Computed values

Y2BiSbO8 (Cmmm) by DFT-LDA => unit cell volume 319.1 Å³, number of atoms in the cell 24
BaHf2O6Sn (Amm2) by AM05 => conventional cell volume (20 atoms) 285.3 Å³
As2Co2Sr (I4/mmm) by r2SCAN meta-GGA => volume of the unit cell 182.3 Å³, number of atoms in the cell 10
Al4CoCuO8 (F-43m) by DFT (PBEsol) => cell volume V (56 atoms) 527.9 Å³